First-principles data

Calculations on zirconium trisulfide/tungsten disulfide bilayer with r2SCAN+rVV10 yield an interlayer binding energy of 17.49 meV Å⁻², an interlayer distance d of 3.365 angstrom and an interfacial dipole shift of 0.001 eV.